Simulation summary

Q: What does r2SCAN give for the 151Eu Mössbauer spectrum of Ba2Eu3Cu2Mn2O12 (I4/mmm)?
A: The site-averaged isomer shift δ$_{IS}$ (rel. to EuF$_{3}$) is -2.1 mm/s.